Computed values

Crystal  Symmetry  Functional  Result
Ca$_{13}$Au$_7$  No. 148  r²SCAN  unit cell volume (hexagonal axes) 2012 Å³; number of formula units Z 3
GaOF  No. 31  r2SCAN+D4  unit cell volume 62.34 Å³; number of formula units Z 2; volume per atom 10.39 Å³